Computed values

r²SCAN predicts that ordered Zn7Ga0.5Al0.5 (#123) has a NN Zn–Zn separation of 2.72 Å, a minimum zinc–aluminum bond distance d_min of 2.75 Å and a minimum zinc–gallium bond distance d_min of 2.75 Å.